formula & space group & functional & remark & net magnetic moment [μB/formula unit] \\
\hline
K2ZnI4 & P21/m & r2SCAN+rVV10 & - & 0.00 \\
LiPuCo2P2 & P-3m1 & DFT (r2SCAN) & - & 0.00 \\
nitrosonium tetrafluoroborate & Cm & optB86b-vdW & - & 0.00 \\
inverse perovskite InLa3N & - & r2SCAN+rVV10 & - & 0.00 \\
AlIn3O6 & R-3 & DFT (r2SCAN) & - & 0.00 \\
NiP2O6 & C2/m & PBEsol+U+SOC & another spin order may be lower & 2.00 \\
kesterite CZTS & - & hybrid DFT (HSE06) & - & 0.00 \\
tin(II) monofluorophosphate & P2_1/c & r2SCAN+rVV10 & - & 0.00 \\
CSb3Zr5 & P6_3/mcm & DFT (r2SCAN) & - & 0.00 \\
CeN5Y4 & I4/m & DFT (r2SCAN) & - & 0.45 \\
Ag3NbS5Zr & Cc & r2SCAN+rVV10 & - & 0.00 \\
MnNbS4 & Amm2 & rev-vdW-DF2 & - & 0.00 \\
Sn2VO3(BO3) & P21/c & r2SCAN+rVV10 & - & 0.00 \\
VFe11Si4 & R-3m & DFT (r2SCAN) & - & 0.00 \\
α-platinum dioxide & P-3m1 & HSE06+D3 & - & 0.00 \\
Na2PtTe2 & Immm & r2SCAN+rVV10 & - & 0.00 \\
B3Ni3Rh3Sc & P6_3mc & DFT (r2SCAN) & - & 0.00 \\
V3Re3Os2B4 & Pm & DFT (r2SCAN) & - & 0.00 \\
K3Be2H7 & C2 & DFT-PBE & - & 0.00 \\
CoHfScZn & P4mm & r2SCAN+rVV10 & other calculations of this phase find no net moment & 0.73 \\
Rb2TiF6 & P63mc & DFT (r2SCAN) & - & 0.00 \\